SrFeSn3 (I4mm)
functional: r2SCAN + spin-orbit coupling
magnetic anisotropy constant: -0.92 MJ/m³
magnetic anisotropy energy: -0.74 meV per magnetic atom
spin magnetisation: 0.18 T

C4H4O5N (P-1)
functional: r2SCAN+rVV10 shifted to the HSE06 gap
onset of direct absorption at 1 per μm: 4.14 eV
calculated onset above band gap: 0.06 eV
onset of direct absorption at 10 per μm: 4.47 eV
direct absorption at 589 nm: 0.00 per μm
efficiency of an ideal solar cell 0.5 μm thick by direct absorption: 0.0 %